r2SCAN+rVV10 run on SrWO4(101)/LiO(0001) junction finished: W_sep = 1.16 J m-2, shortest film–substrate distance = 1.81 Å, interface dipole (ID) = 0.701 eV
r²SCAN run on CaPt(BO3)2 (R-3, no. 148) finished: electron DOS effective mass = 7.8 mₑ, effective density of states in the conduction band at room temperature = 5.5e+20 cm^-3, gap to the next-higher conduction band = 0.32 eV, mh* = 2.4 mₑ, valence-band density-of-states effective mass = 7.6 mₑ, effective density of states in the valence band at room temperature = 5.2e+20 cm^-3
r²SCAN run on AcAgSe2 (P2_1/c, no. 14) finished: B0 = 55 GPa
r2SCAN with HSE06 band edges run on LaZnPO (P4/nmm, no. 129), O antisite on the P site, in the growth that favours it most finished: defect formation energy with EF halfway between the VBM and CBM = 1.74 eV
r²SCAN run on CuGaCl4 (P-42c, no. 112) finished: n(Cu 3d) per atom summed over filled states = 9.8, occupied Cu 3d band center relative to the valence band maximum = -0.41 eV, n(Ga 4s) per atom summed over filled states = 0.8, occupied Ga 4s band center relative to the valence band maximum = -9.58 eV, n(Ga 4p) per atom summed over filled states = 1.5, n(Cl 3p) per atom summed over filled states = 5.4
r2SCAN+SOC run on NbS3-I (P-1) (remark: The undoped crystal's own electrons and holes change the coefficient by 10 μV/K or more up to 10¹⁹ per cm³ at 600 K and up to 10²⁰ at 900 K, and the second set's often at heavier doping and lower temperature too. Those values, of which some even have their sign reversed, hang on the gap, and on giving electrons and holes the same relaxation time. r2SCAN usually makes a gap too narrow. HSE06 gives these bands a gap of 1.09 eV) finished: Seebeck coefficient α (undoped, direction of maximum σ, T = 300 K) = -830 uV/K, Seebeck coefficient α (undoped, direction of maximum σ, T = 600 K) = -496 uV/K, Seebeck coefficient α (undoped, direction of maximum σ, T = 900 K) = -392 uV/K, Seebeck coeff. (intrinsic, 2nd most conductive direction, 300 K) = -253 uV/K, Seebeck coeff. (intrinsic, 2nd most conductive direction, 600 K) = -162 uV/K, Seebeck coeff. (intrinsic, 2nd most conductive direction, 900 K) = -108 uV/K
HSE run on NaCl-type LaSb finished: calculated energy gap = 0.00 eV [observed: band gap 0 eV (NaCl type, a metal, no gap)]
HSE run on Sr3CdRhO6 (R-3c) finished: largest sphere-integrated Rh moment magnitude = 0.58 μB
r²SCAN run on Sr3Pt4In2 (C2/m) finished: hyperbolic bandwidth = 0.00 eV, absorptive part ε2 of the interband dielectric function averaged from 800 to 2500 nm = 34
r²SCAN run on La2Mn3IrSi4 (P-4m2, no. 115) finished: net spin magnetic moment including spin–orbit interaction = 3.60 μB per formula unit
rVV10 run on MgLa2SiO6 (C2/m, no. 12) (remark: doubtful: it includes the strain energy of another functional's geometry) finished: ΔEf = -3.36 eV atom⁻¹
r2SCAN+U run on MgAl2VO6 (P1) finished: hydrostatic pressure coefficient of the energy gap = -7.0 meV/GPa, calculated derivative of the band gap with respect to ln V = 1.51 eV, calculated volume deformation potential of the minimum direct band gap = 0.58 eV, normalized volume derivative of the magnetic moment, (V/M)(dM/dV) = 0.33, bulk modulus = 215 GPa
DFT-LDA run on Pt3AgZn2 (P4/mmm) finished: calculated energy gap = 0.00 eV
HSE run on Ti2Se9 (P-1, no. 2), (10-1)-oriented surface, top layer Se, then Se and Se, from the bulk band edges finished: surface IP = 5.63 eV
r²SCAN run on BaTiIrO6 (P312, no. 149) finished: upper limit of the phonon spectrum = 714 cm^-1, average phonon frequency ⟨ω⟩ = 345 cm^-1, Debye temperature from the mean phonon frequency = 661 K, largest gap in the vibrational density of states (VDOS) = 61 cm^-1, ZPE = 64.1 meV/atom, constant-volume specific heat capacity at 298 K = 0.365 J/g·K
r2SCAN+rVV10 run on Hg2Ge2Sb3P (C2, no. 5) finished: minimum swap energy ΔE_swap over pairs of unlike atoms = 0.53 eV
r²SCAN run on bixbyite In2O3 (Ia-3), N on O's site next to interstitial H finished: E(3+/0) - E_VBM = 0.28 eV
r2SCAN+SOC run on SrZn(SeO4)2 (R-3, no. 148), holes in the valence band (remark: The holes are so heavy that they may hop rather than move in bands, which the calculation assumes) finished: maximum power factor per unit relaxation time (PF/τ) at room temperature = 23 ×10¹⁰ W/(m K² s), maximum power factor per unit relaxation time (PF/τ) at 600 K = 27 ×10¹⁰ W/(m K² s), maximum power factor per unit relaxation time (PF/τ) at 900 K = 27 ×10¹⁰ W/(m K² s)
r2SCAN+U run on mullite-type BiMn2O5, at 600 K finished: median mean free path (MFP) of heat-conducting phonons = 18 nm, median group velocity of heat-carrying phonons = 2.5 km s⁻¹, median relaxation time of heat-carrying phonons = 7.5 ps
r2SCAN+SOC run on K4I2O9 (P6_3/mmc, no. 194), electron carriers finished: thermoelectric power at 600 K and a carrier density of 1e+18 cm⁻³ = -537 uV/K, thermoelectric power at 600 K and a carrier density of 1e+19 cm⁻³ = -340 uV/K, thermoelectric power at 600 K and a carrier density of 1e+20 cm⁻³ = -155 uV/K, thermoelectric power at 600 K and a carrier density of 1e+21 cm⁻³ = -37 uV/K
r2SCAN with HSE06 band edges run on Cu3PSe4 (I-42m, no. 121), Cu-site Li, site 2a at 0 0 0, in the growth that favours it most finished: formation energy at the VBM for charge state 0 = 0.08 eV
r²SCAN run on Sc3Rh2Ge4 (C2/m, no. 12) finished: Im ε_inter at ħω = 0.5 eV = 56, Im ε_inter at ħω = 0.75 eV = 41, Im ε_inter at ħω = 1 eV = 29, Im ε_inter at ħω = 1.25 eV = 28, Im ε_inter at ħω = 1.5 eV = 22, Im ε_inter at ħω = 2 eV = 20
r²SCAN run on Ti6CoZn (I4/mmm, no. 139) finished: EFG Vzz (Co) = -1.72 ×10²¹ V/m², EFG asymmetry parameter η at the Co site = 0.02, Co NQCC (absolute value) = 17.5 MHz, max. NQR freq. (Co) = 3.74 MHz, EFG Vzz (Zn) = -1.25 ×10²¹ V/m², EFG asymmetry parameter η at the Zn site = 0.02
r²SCAN run on ScZr6N8 (Fm-3m) finished: modulus of rigidity = 169 GPa, Young's modulus (Y) = 411 GPa, Poisson ratio (ν) = 0.21, mass density = 6.25 g/cm^3, bulk modulus = 239 GPa, universal anisotropy = 0.07
PBEsol+DMFT run on SrMnCl4 (P2/m, no. 10), on the lattice of CaMnCl4 finished: long-time d-shell moment in the paramagnet (maximum over sites) = 4.869 μB, largest equal-time local magnetic moment of any d shell = 4.882 μB
r²SCAN run on BaCoOS (Cmcm, no. 63), neutral missing Ba atom, Ba-rich finished: formation energy before geometry optimization = 6.35 eV, variation of the total magnetic moment = 0.0 μB
r2SCAN+U+rVV10 run on W2O2Te3Se4Cl8 (Cc, no. 9) finished: fully spin-polarised energy range at the top of the valence band = 0.09 eV, energy of the other spin channel's band edge above the conduction band minimum = 0.22 eV
GGA-PBEsol run on Pd9AlIn2 (Immm), +2.4% biaxial strain in the (001) plane finished: lowest zone-center optical phonon frequency (negative if imaginary) = 55.68 cm^-1
r²SCAN run on Y3Mg2RuIr2Zn (Amm2, no. 38) finished: free-carrier plasma energy without interband screening = 2.94 eV, lowest of the three principal unscreened plasma energies = 2.74 eV, ħω of the lowest plasmon = 13.44 eV, LSPR quality factor −ε′/ε″ (λ = 633 nm) = 0.03, αs (opaque sample) = 40 %, daylight transmission at 10 nm thickness = 18 %
PBE0 run on quartz (SiO2) (P3_221, no. 154), As-Al pair (As_Si–Al_Si) finished: binding energy for Al_Si⁰ + As_Si⁺ ⇌ (Al_Si-As_Si)⁺ (> 0 is attractive) = 0.45 eV, binding energy for Al_Si⁻ + As_Si⁺ ⇌ (Al_Si-As_Si)⁰ (> 0 is attractive) = 1.34 eV, binding energy for Al_Si⁻ + As_Si⁻ ⇌ (Al_Si-As_Si)²⁻ (> 0 is attractive) = -0.92 eV
r²SCAN run on CaMg9Zn2 (I4_1/amd, no. 141) finished: worst-axis resistivity scaling figure of merit ρ0 × λ = 27.4 ×10⁻¹⁶ Ω m²
r²SCAN run on YCo3Cu2 (P6/mmm, no. 191) finished: modulus of rigidity = 56.0 GPa, Young's modulus (Y) = 146 GPa, Poisson ratio (ν) = 0.31, mass density = 7.72 g/cm^3, bulk modulus = 127 GPa, universal anisotropy = 0.07